- SrZn2O3 in Immm, lanthanum atom occupying a strontium lattice site, optimal growth conditions for forming the defect: r2SCAN with HSE06 band edges formation energy with Fermi level at valence band top (charge +1) -1.73 eV, formation energy with Fermi level at valence band top (charge 0) 1.24 eV
- InAsS3 in Pnma, antisite sulfur on the indium sublattice, optimal growth conditions for forming the defect: r2SCAN+rVV10 with HSE06 band edges (remark: further charges may be stable) formation energy with Fermi level at valence band top (charge +1) -0.06 eV, formation energy with Fermi level at valence band top (charge -1) 2.27 eV
- K3B6O10Br in R3m, vacant bromine site, optimal growth conditions for forming the defect: r2SCAN with HSE06 band edges formation energy with Fermi level at valence band top (charge +1) -3.06 eV, formation energy with Fermi level at valence band top (charge 0) 1.56 eV, formation energy with Fermi level at valence band top (charge -1) 7.84 eV
- CdPdF6 in R-3, cadmium interstitial, optimal growth conditions for forming the defect: r2SCAN with HSE06 band edges (remark: further charges may be stable) formation energy with Fermi level at valence band top (charge +2) -2.84 eV, formation energy with Fermi level at valence band top (charge +1) -0.43 eV, formation energy with Fermi level at valence band top (charge 0) 3.30 eV
- c-In2O3, yttrium atom occupying an indium lattice site, 24d site (0.28, 0, 0.25), growth conditions most favorable to the defect: r2SCAN with HSE06 band edges (remark: further charges may be stable) formation energy with Fermi level at valence band top (charge 0) 0.25 eV
- β-Li3TaO4, tantalum interstitial, optimal growth conditions for forming the defect: r2SCAN with HSE06 band edges formation energy with Fermi level at valence band top (charge +5) -16.81 eV, formation energy with Fermi level at valence band top (charge +4) -12.96 eV, formation energy with Fermi level at valence band top (charge +3) -9.38 eV, formation energy with Fermi level at valence band top (charge +2) -5.12 eV, formation energy with Fermi level at valence band top (charge 0) 4.09 eV
- MgMoTeO6 in P21212, fluorine atom occupying an oxygen lattice site, 4c site (0.22, 0.67, 0.11), most favorable growth conditions for this defect: r2SCAN+rVV10 with HSE06 band edges formation energy with Fermi level at valence band top (charge +1) -1.68 eV, formation energy with Fermi level at valence band top (charge 0) 1.59 eV, formation energy with Fermi level at valence band top (charge -1) 5.08 eV
- ZnAl2Se4 in I-4, magnesium atom occupying an aluminum lattice site, 2b site (0, 0, 0.5), under growth conditions most favorable to the defect: r2SCAN with HSE06 band edges (remark: further charges may be stable) formation energy with Fermi level at valence band top (charge +1) 1.56 eV, formation energy with Fermi level at valence band top (charge 0) 1.11 eV, formation energy with Fermi level at valence band top (charge -1) 1.90 eV
- HgCd2O3 in R-3m, La on Hg's site, in equilibrium with the phases into which the crystal would decompose: r2SCAN with HSE06 band edges (remark: further charges may be stable) formation energy with Fermi level at valence band top (charge +1) 2.25 eV, formation energy with Fermi level at valence band top (charge 0) 3.54 eV
- Tl3BS3 in P21/m, B vacancy, in the growth that favours it most: r2SCAN with HSE06 band edges formation energy with Fermi level at valence band top (charge +2) -0.11 eV, formation energy with Fermi level at valence band top (charge +1) -0.17 eV, formation energy with Fermi level at valence band top (charge 0) 1.10 eV, formation energy with Fermi level at valence band top (charge -1) 1.39 eV, formation energy with Fermi level at valence band top (charge -3) 3.56 eV
- Sr3B6O11F2 in P21, vacant fluorine site, 2a site (0.34, 0.44, 0.9), most favorable growth conditions for the defect: r2SCAN with HSE06 band edges (remark: further charges may be stable) formation energy with Fermi level at valence band top (charge +1) -3.40 eV, formation energy with Fermi level at valence band top (charge 0) 1.71 eV, formation energy with Fermi level at valence band top (charge -1) 7.85 eV
- BaTe4O9 in C2/c, potassium atom occupying a barium lattice site, optimal growth conditions for forming the defect: r2SCAN with HSE06 band edges (remark: further charges may be stable) formation energy with Fermi level at valence band top (charge -1) 2.00 eV
- K2Cd(SeO3)2 in R-3m, K on Cd's site, in the growth that favours it most: r2SCAN with HSE06 band edges (remark: further charges may be stable) formation energy with Fermi level at valence band top (charge 0) 1.55 eV, formation energy with Fermi level at valence band top (charge -1) 2.93 eV
- Bi4Se3S3 in Pmc21, selenium interstitial, optimal growth conditions for forming the defect: r2SCAN+rVV10 with HSE06 band edges (remark: further charges may be stable) formation energy with Fermi level at valence band top (charge +4) -0.97 eV, formation energy with Fermi level at valence band top (charge +3) -0.66 eV, formation energy with Fermi level at valence band top (charge +2) -0.42 eV, formation energy with Fermi level at valence band top (charge -1) 3.03 eV
- C17H16N2 in P-1, phosphorus atom occupying a nitrogen lattice site, chemical potentials from equilibrium with the compound's decomposition products, position 2i, (x, y, z) = (0.17, 0.87, 0.19): r2SCAN+rVV10 with HSE06 band edges formation energy with Fermi level at valence band top (charge 0) 1.11 eV
- Ag2InGaTe4 in I-4, vacant tellurium site, optimal growth conditions for forming the defect: r2SCAN+rVV10 with HSE06 band edges formation energy with Fermi level at valence band top (charge +2) 1.67 eV, formation energy with Fermi level at valence band top (charge +1) 2.38 eV, formation energy with Fermi level at valence band top (charge 0) 1.98 eV, formation energy with Fermi level at valence band top (charge -1) 2.47 eV, formation energy with Fermi level at valence band top (charge -2) 3.35 eV
- BiO2 in C2/c, N on O's site, site 8f at 0.18 0.44 0.66, in equilibrium with the phases into which the crystal would decompose: r2SCAN with HSE06 band edges (remark: further charges may be stable) formation energy with Fermi level at valence band top (charge +1) 3.86 eV, formation energy with Fermi level at valence band top (charge -1) 7.33 eV
- CaMg2Bi2 in P-3m1, lithium atom occupying a magnesium lattice site, optimal growth conditions for forming the defect: r2SCAN+rVV10 with HSE06 band edges formation energy with Fermi level at valence band top (charge 0) 0.29 eV, formation energy with Fermi level at valence band top (charge -1) 0.30 eV
- CuBSe2 in Pna21, vacant boron site, optimal growth conditions for forming the defect: r2SCAN with HSE06 band edges formation energy with Fermi level at valence band top (charge 0) 2.00 eV, formation energy with Fermi level at valence band top (charge -1) 2.16 eV, formation energy with Fermi level at valence band top (charge -2) 2.68 eV, formation energy with Fermi level at valence band top (charge -3) 3.64 eV
- Ag2ScInO4 in P-3m1, magnesium atom occupying a scandium lattice site, host decomposition products as atomic reservoirs: r2SCAN with HSE06 band edges (remark: further charges may be stable) formation energy with Fermi level at valence band top (charge 0) 1.23 eV, formation energy with Fermi level at valence band top (charge -1) 1.62 eV
- Sr2MgBiSb in Cmc21, antisite bismuth on the antimony sublattice, optimal growth conditions for forming the defect: r2SCAN+rVV10 with HSE06 band edges formation energy with Fermi level at valence band top (charge 0) 0.08 eV
- MgTe2O5 in Pbcn, vacant magnesium site, optimal growth conditions for forming the defect: r2SCAN with HSE06 band edges formation energy with Fermi level at valence band top (charge 0) 3.71 eV, formation energy with Fermi level at valence band top (charge -1) 3.76 eV, formation energy with Fermi level at valence band top (charge -2) 3.95 eV
- Al2SbAs in P-4m2, oxygen atom occupying an antimony lattice site, optimal growth conditions for forming the defect: r2SCAN+rVV10 with HSE06 band edges formation energy with Fermi level at valence band top (charge 0) 2.96 eV, formation energy with Fermi level at valence band top (charge -1) 3.27 eV
- Ga3AlP4 in I-42m, Mg on Ga's site, site 4d at 0 0.5 0.25, in the growth that favours it most: r2SCAN with HSE06 band edges formation energy with Fermi level at valence band top (charge 0) 1.55 eV, formation energy with Fermi level at valence band top (charge -1) 1.62 eV
- GaAlSb2 in R3m, vacant antimony site, 3a site (0, 0, 0.63), most favorable growth conditions for the defect: r2SCAN+rVV10 with HSE06 band edges formation energy with Fermi level at valence band top (charge +3) 3.08 eV, formation energy with Fermi level at valence band top (charge +2) 3.19 eV, formation energy with Fermi level at valence band top (charge -1) 3.48 eV, formation energy with Fermi level at valence band top (charge -2) 4.02 eV, formation energy with Fermi level at valence band top (charge -3) 4.65 eV
- antimonselite (Sb2Se3), interstitial hydrogen atom, optimal growth conditions for forming the defect: r2SCAN+rVV10 with HSE06 band edges formation energy with Fermi level at valence band top (charge +1) 0.37 eV, formation energy with Fermi level at valence band top (charge -1) 2.22 eV
- MgPSeS2 in C2/m, vacant selenium site, optimal growth conditions for forming the defect: r2SCAN+rVV10 with HSE06 band edges (remark: further charges may be stable) formation energy with Fermi level at valence band top (charge +2) 0.68 eV, formation energy with Fermi level at valence band top (charge +1) 0.64 eV, formation energy with Fermi level at valence band top (charge 0) 1.02 eV
- CdGaSbS in R3m, vacant antimony site, optimal growth conditions for forming the defect: r2SCAN+rVV10 with HSE06 band edges (remark: further charges may be stable) formation energy with Fermi level at valence band top (charge +3) 2.85 eV, formation energy with Fermi level at valence band top (charge +1) 2.37 eV, formation energy with Fermi level at valence band top (charge 0) 2.72 eV, formation energy with Fermi level at valence band top (charge -1) 2.85 eV
- antifluorite Mg2Sn in Fm-3m, Sc on Mg's site, in the growth that favours it most: r2SCAN with HSE06 band edges formation energy with Fermi level at valence band top (charge +1) 0.35 eV, formation energy with Fermi level at valence band top (charge 0) 0.48 eV
- La3BO3N2 in Pnma, vacant lanthanum site, 4c site (0.13, 0.25, 0.73), most favorable growth conditions for this defect: r2SCAN with HSE06 band edges formation energy with Fermi level at valence band top (charge +3) 3.55 eV, formation energy with Fermi level at valence band top (charge +2) 4.87 eV, formation energy with Fermi level at valence band top (charge +1) 6.15 eV, formation energy with Fermi level at valence band top (charge -1) 7.63 eV, formation energy with Fermi level at valence band top (charge -2) 8.18 eV, formation energy with Fermi level at valence band top (charge -3) 9.27 eV
- theta-Al2O3 in C2/m, Al vacancy, site 4i at 0.09 0 0.3, in the growth that favours it most: r2SCAN with HSE06 band edges formation energy with Fermi level at valence band top (charge +3) 4.24 eV, formation energy with Fermi level at valence band top (charge +1) 5.39 eV, formation energy with Fermi level at valence band top (charge -2) 8.88 eV, formation energy with Fermi level at valence band top (charge -3) 11.70 eV
- Pb5Zr4TiO15 in Cm, fluorine atom occupying an oxygen lattice site, 4b site (0.17, 0.24, 0.32), under growth conditions most favorable to the defect: r2SCAN with HSE06 band edges (remark: further charges may be stable) formation energy with Fermi level at valence band top (charge +1) -2.27 eV